Computed values

Pt2S3Se (P3m1, trigonal); rev-vdW-DF2; cell volume 119.4 Å³; number of atoms in the cell 6